Computed values

r²SCAN run on Co4Hf3Si4 (Immm, no. 71) finished: convex hull distance ΔE_hull = 14 meV/atom, cohesive energy of the solid = 5.89 eV per atom, electronic DOS g(EF) = 0.44 per eV per atom, band value of the electronic specific heat coefficient = 11.4 mJ/(mol K²), mass per unit volume = 9.73 g/cm3, formation energy with SOC = -0.739 eV per atom
r²SCAN run on LaPtCuGa2 (P4/nmm) finished: convex hull distance ΔE_hull = 56 meV/atom, cohesive energy of the solid = 4.59 eV per atom, electronic DOS g(EF) = 0.54 per eV per atom, band value of the electronic specific heat coefficient = 6.35 mJ/(mol K²), mass per unit volume = 9.57 g/cm3, formation energy with SOC = -0.746 eV per atom
r²SCAN run on Al2Pd5 (Ibam, no. 72) finished: convex hull distance ΔE_hull = 36 meV/atom, cohesive energy of the solid = 4.65 eV per atom, electronic DOS g(EF) = 0.32 per eV per atom, band value of the electronic specific heat coefficient = 5.18 mJ/(mol K²), mass per unit volume = 9.44 g/cm3
r2SCAN, harmonic run on ZnMn2Se4 (Fd-3m) finished: r2SCAN first phonon gap ω_top/ω_bottom (no gap = 1) = 1.06, zero-point energy (r2SCAN) = 27.3 meV/atom, vib. entropy (298 K, r2SCAN) = 256.2 J/(mol K)
r²SCAN run on Zn5Au3La2 (Ibam, no. 72) finished: convex hull distance ΔE_hull = 13 meV/atom, cohesive energy of the solid = 3.11 eV per atom, electronic DOS g(EF) = 0.52 per eV per atom, band value of the electronic specific heat coefficient = 12.3 mJ/(mol K²), mass per unit volume = 9.78 g/cm3, formation energy with SOC = -0.578 eV per atom
r²SCAN run on ZnGeF6 (R-3) finished: S_vib(50 K) = 12.0 J/(mol K), S_vib(100 K) = 45.6 J/(mol K), S_vib(200 K) = 116.8 J/(mol K), S_vib(298 K) = 176.0 J/(mol K), S_vib(600 K) = 299.2 J/(mol K), S_vib(1000 K) = 397.6 J/(mol K)
r²SCAN run on MgBiIO6 (P312, no. 149) finished: constant-volume heat capacity (Cv, 50 K) = 29.7 J/(mol K), constant-volume heat capacity (Cv, 100 K) = 67.5 J/(mol K), constant-volume heat capacity (Cv, 200 K) = 130.5 J/(mol K), constant-volume heat capacity (Cv, 298 K) = 167.4 J/(mol K), constant-volume heat capacity (Cv, 600 K) = 207.0 J/(mol K), constant-volume heat capacity (Cv, 1000 K) = 217.8 J/(mol K)
r²SCAN run on Ru2HfAl (P4/mmm) finished: convex hull distance ΔE_hull = 4 meV/atom, cohesive energy of the solid = 6.44 eV per atom, electronic DOS g(EF) = 0.50 per eV per atom, band value of the electronic specific heat coefficient = 4.72 mJ/(mol K²), mass per unit volume = 11.22 g/cm3, formation energy with SOC = -0.804 eV per atom
GGA-PBEsol run on ordered Al0.5Ga0.5N (Cm, no. 8) finished: directionally averaged linear coefficient of thermal expansion (CTE) at 300 K = 3.283 ppm/°C, average Grüneisen parameter at 300 K = 0.766, isobaric heat capacity Cp at T = 300 K = 33.18 J/(mol K), entropy at 298.15 K = 26.96 J/(mol K)
r²SCAN run on Ca2Si5N8 (Cc, no. 9) finished: constant-volume heat capacity (Cv, 50 K) = 18 J/(mol K), constant-volume heat capacity (Cv, 100 K) = 68 J/(mol K), constant-volume heat capacity (Cv, 200 K) = 158 J/(mol K), constant-volume heat capacity (Cv, 298 K) = 224 J/(mol K), constant-volume heat capacity (Cv, 600 K) = 318 J/(mol K), constant-volume heat capacity (Cv, 1000 K) = 351 J/(mol K)
r²SCAN run on SrIrSi3 (I4mm) finished: convex hull distance ΔE_hull = 0.0 meV/atom, cohesive energy of the solid = 5.23 eV per atom, electronic DOS g(EF) = 0.35 per eV per atom, band value of the electronic specific heat coefficient = 4.10 mJ/(mol K²), mass per unit volume = 6.63 g/cm3, formation energy with SOC = -0.640 eV per atom
r2SCAN+U run on Mn2Sb2O7 (Fd-3m) finished: S_vib(50 K) = 16 J/(mol K), S_vib(100 K) = 62 J/(mol K), S_vib(200 K) = 154 J/(mol K), S_vib(298 K) = 231 J/(mol K), S_vib(600 K) = 395 J/(mol K), S_vib(1000 K) = 528 J/(mol K)
r²SCAN run on Ru5FeTi4 (P4/mmm, no. 123) finished: convex hull distance ΔE_hull = 8 meV/atom, cohesive energy of the solid = 6.15 eV per atom, electronic DOS g(EF) = 0.27 per eV per atom, band value of the electronic specific heat coefficient = 6.4 mJ/(mol K²), mass per unit volume = 8.80 g/cm3
PBEsol+DMFT run on W3Ta2Ti (P-3m1, no. 164) finished: γel = 18.270 mJ/(mol K²)
r²SCAN run on W5Nb6Ta (Immm, no. 71) finished: convex hull distance ΔE_hull = 35 meV/atom, cohesive energy of the solid = 7.22 eV per atom, electronic DOS g(EF) = 0.82 per eV per atom, band value of the electronic specific heat coefficient = 23.0 mJ/(mol K²), mass per unit volume = 13.5 g/cm3, formation energy with SOC = -0.013 eV per atom
GGA-PBEsol run on ilmenite-type SnCdO3 finished: lowest zone-center optical phonon frequency (negative if imaginary) = 104.2 cm⁻¹, directionally averaged linear coefficient of thermal expansion (CTE) at 300 K = 7.428 ppm/°C, average Grüneisen parameter at 300 K = 1.219, isobaric heat capacity Cp at T = 300 K = 100.85 J/(mol K), entropy at 298.15 K = 110.80 J/(mol K)
r²SCAN run on Ni13In9 (Ni → Zn substitution at 1 of 13 Ni sites) finished: volumetric change from elements to compound = -14.2 %, formation enthalpy ΔHf = -0.132 eV/atom, reaction energy for formation from competing phases = 0.074 eV/atom
r2SCAN+rVV10 run on Sn3Te4 (C2/m, no. 12) finished: convex hull distance ΔE_hull = 0.0 meV/atom, cohesive energy of the solid = 3.17 eV per atom, electronic DOS g(EF) = 0.47 per eV per atom, band value of the electronic specific heat coefficient = 7.84 mJ/(mol K²), mass per unit volume = 6.47 g/cm3, formation energy with SOC = -0.248 eV per atom
r²SCAN run on Sn2AlSr3 (Pnma, no. 62) finished: convex hull distance ΔE_hull = 51 meV/atom, cohesive energy of the solid = 3.21 eV per atom, electronic DOS g(EF) = 0.19 per eV per atom, band value of the electronic specific heat coefficient = 2.70 mJ/(mol K²), mass per unit volume = 4.23 g/cm3, formation energy with SOC = -0.632 eV per atom
r2SCAN+rVV10 run on HfBaOx glass (Hf:Ba = 52:48) (remark: a learned potential made the glass) finished: S_vib(300 K) = 3.14 k_B per atom, phonon zero-point energy = 55.3 meV/atom
r²SCAN run on Fe2CeSi2 (I4/mmm, no. 139) finished: S_vib(50 K) = 9.0 J/(mol K), S_vib(100 K) = 37.5 J/(mol K), S_vib(200 K) = 94.5 J/(mol K), S_vib(298 K) = 137.0 J/(mol K), S_vib(600 K) = 219.5 J/(mol K), S_vib(1000 K) = 282.0 J/(mol K)
r2SCAN+rVV10 run on amorphous Ti88Bi12 oxide (remark: a learned potential made the glass) finished: S_vib(300 K) = 2.20 k_B per atom, phonon zero-point energy = 72.0 meV/atom
PBEsol+DMFT run on AgCoV4 (P4/mmm, no. 123), lattice parameters set to Ti4CoAg values finished: γel = 62.34 mJ/(mol K²)
r²SCAN run on Rh6La2P (Fm-3m, no. 225) finished: convex hull distance ΔE_hull = 0.0 meV/atom, cohesive energy of the solid = 5.67 eV per atom, electronic DOS g(EF) = 0.92 per eV per atom, band value of the electronic specific heat coefficient = 19.44 mJ/(mol K²), mass per unit volume = 9.91 g/cm3
r²SCAN run on PtLaSi2 (Cmcm, no. 63) finished: convex hull distance ΔE_hull = 0.0 meV/atom, cohesive energy of the solid = 5.84 eV per atom, electronic DOS g(EF) = 0.33 per eV per atom, band value of the electronic specific heat coefficient = 3.12 mJ/(mol K²), mass per unit volume = 8.23 g/cm3, formation energy with SOC = -1.099 eV per atom
PBEsol+DMFT run on Co5W (P-62m, no. 189) finished: γel = 40.296 mJ/(mol K²)
r²SCAN run on InAg2Mg (P63/mmc, no. 194) finished: convex hull distance ΔE_hull = 27 meV/atom, cohesive energy of the solid = 2.59 eV per atom, electronic DOS g(EF) = 0.27 per eV per atom, band value of the electronic specific heat coefficient = 2.52 mJ/(mol K²), mass per unit volume = 7.33 g/cm3
r2SCAN+U run on BaNiSe2O8 (R-3, no. 148) finished: S_vib(50 K) = 24 J/(mol K), S_vib(100 K) = 78 J/(mol K), S_vib(200 K) = 179 J/(mol K), S_vib(298 K) = 259 J/(mol K), S_vib(600 K) = 433 J/(mol K), S_vib(1000 K) = 577 J/(mol K)
r²SCAN run on NiDyB4 (I4/mmm, no. 139) finished: convex hull distance ΔE_hull = 0.0 meV/atom, electronic DOS g(EF) = 0.28 per eV per atom, band value of the electronic specific heat coefficient = 3.96 mJ/(mol K²), mass per unit volume = 7.35 g/cm3
r2SCAN+U run on RuMnCuO6 (C2/c, no. 15) finished: convex hull distance ΔE_hull = 67 meV/atom, electronic DOS g(EF) = 0.13 per eV per atom, band value of the electronic specific heat coefficient = 2.88 mJ/(mol K²), mass per unit volume = 5.70 g/cm3
r²SCAN run on W11V5 (P4/mmm, no. 123) finished: convex hull distance ΔE_hull = 9 meV/atom, cohesive energy of the solid = 7.02 eV per atom, electronic DOS g(EF) = 0.41 per eV per atom, band value of the electronic specific heat coefficient = 15.5 mJ/(mol K²), mass per unit volume = 15.73 g/cm3, formation energy with SOC = -0.076 eV per atom
PBEsol+DMFT run on Nb3CO2 (Amm2) finished: γel = 6.018 mJ/(mol K²)